Compound	Symmetry	System	Method	Result
orthorhombic BiBaO₂I	Cmcm	300 K	r2SCAN meta-GGA	median group speed of heat-carrying modes in the direction of best heat conduction 1.6 km s⁻¹; median heat-carrier lifetime in the most thermally conductive direction 11 ps
triclinic Nd₂CoS₂O₁₄Te₂	P-1	300 K	r2SCAN+U	median phonon group velocity (heat-carrying modes) 2.2 km s⁻¹
VOBr	Pmmn	at 600 K	r2SCAN+U+rVV10	median group velocity vg of the heat carriers in the most thermally resistive direction 1.4 km s⁻¹; median lifetime of phonons carrying heat along the worst-conducting direction 19 ps
orthorhombic strontium gallium selenide SrGa₂Se₄	Cccm	600 K	r2SCAN+rVV10	median group speed of heat-carrying modes in the direction of best heat conduction 1.5 km s⁻¹; median heat-carrier lifetime in the most thermally conductive direction 5.8 ps
Sr2MnZrS5	Cmc21	at 300 K	r2SCAN meta-GGA	median group velocity vg of the heat carriers in the most thermally resistive direction 1.6 km s⁻¹; median lifetime of phonons carrying heat along the worst-conducting direction 12 ps
trigonal sodium platinum carbide Na₂PtC₂	P-3m1	300 K	r2SCAN meta-GGA	median group speed of heat-carrying modes in the direction of best heat conduction 6.8 km s⁻¹; median heat-carrier lifetime in the most thermally conductive direction 5.4 ps
monoclinic HgPb₂O₂I₂	C2/m	300 K	r2SCAN+rVV10	median group velocity vg of the heat carriers in the most thermally resistive direction 0.78 km s⁻¹; median lifetime of phonons carrying heat along the worst-conducting direction 14 ps
monoclinic lanthanum indium oxide LaInO₃	P2₁/m	600 K	r2SCAN meta-GGA	median group velocity vg of the heat carriers in the most thermally resistive direction 1.6 km s⁻¹; median lifetime of phonons carrying heat along the worst-conducting direction 7.1 ps
monoclinic yttrium molybdenum oxide Y₂Mo₄O₁₅	P2₁/c	300 K	r2SCAN meta-GGA	median phonon group velocity (heat-carrying modes) 2.1 km s⁻¹
hexagonal ordered W₀.₅Mo₀.₅Se₂	P-6m2	600 K	r2SCAN+rVV10	median group velocity vg of the heat carriers in the most thermally resistive direction 1.4 km s⁻¹; median lifetime of phonons carrying heat along the worst-conducting direction 51 ps
monoclinic KBPO₄F	Cc	300 K	r2SCAN meta-GGA	median group speed of heat-carrying modes in the direction of best heat conduction 2.4 km s⁻¹; median heat-carrier lifetime in the most thermally conductive direction 1.5 ps
PbFCl-type GdOCl	-	300 K	r2SCAN meta-GGA	median group velocity vg of the heat carriers in the most thermally resistive direction 1.2 km s⁻¹; median lifetime of phonons carrying heat along the worst-conducting direction 7.6 ps
tetragonal AlSr₂O₃F	P4/nmm	300 K	r2SCAN meta-GGA	median group velocity vg of the heat carriers in the most thermally resistive direction 2.4 km s⁻¹; median lifetime of phonons carrying heat along the worst-conducting direction 16 ps
h-BN	P63/mmc	at 300 K	r2SCAN+rVV10	median group speed of heat-carrying modes in the direction of best heat conduction 9.7 km s⁻¹; median heat-carrier lifetime in the most thermally conductive direction 6.5 ps
orthorhombic praseodymium ytterbium selenide PrYbSe₃	Cmcm	300 K	r2SCAN+rVV10	median group velocity vg of the heat carriers in the most thermally resistive direction 1.2 km s⁻¹; median lifetime of phonons carrying heat along the worst-conducting direction 12 ps
orthorhombic HoPS	Pnma	300 K	r2SCAN meta-GGA	median group velocity vg of the heat carriers in the most thermally resistive direction 1.9 km s⁻¹; median lifetime of phonons carrying heat along the worst-conducting direction 21 ps
monoclinic calcium vanadium oxide CaV₂O₆	C2/m	300 K	r2SCAN meta-GGA	median group speed of heat-carrying modes in the direction of best heat conduction 3.2 km s⁻¹; median heat-carrier lifetime in the most thermally conductive direction 1.3 ps
AgGa2AsSe2	I-4m2	at 300 K	r2SCAN+rVV10	median group speed of heat-carrying modes in the direction of best heat conduction 1.5 km s⁻¹; median heat-carrier lifetime in the most thermally conductive direction 5.1 ps
orthorhombic MnOSe	Pnma	300 K	r2SCAN+rVV10	median group velocity vg of the heat carriers in the most thermally resistive direction 1.4 km s⁻¹; median lifetime of phonons carrying heat along the worst-conducting direction 77 ps
monoclinic K₃LuP₂O₈	P2₁/m	300 K	r2SCAN meta-GGA	median phonon group velocity (heat-carrying modes) 2.5 km s⁻¹; κ-weighted median phonon relaxation time 3.7 ps
monoclinic AgFeSe₂O₈	C2/m	300 K	r2SCAN+U	median phonon group velocity (heat-carrying modes) 2.0 km s⁻¹
cubic K₂B₁₂H₁₂	Fm-3	600 K	r2SCAN meta-GGA	median phonon group velocity (heat-carrying modes) 2.3 km s⁻¹
orthorhombic strontium tin phosphide Sr₅Sn₂P₆	Pbam	300 K	r2SCAN+rVV10	median group velocity vg of the heat carriers in the most thermally resistive direction 2.1 km s⁻¹; median lifetime of phonons carrying heat along the worst-conducting direction 17 ps
monoclinic gallium iridium sulfide GaIrS₃	P2₁/m	600 K	r2SCAN+rVV10	median group velocity vg of the heat carriers in the most thermally resistive direction 1.1 km s⁻¹; median lifetime of phonons carrying heat along the worst-conducting direction 48 ps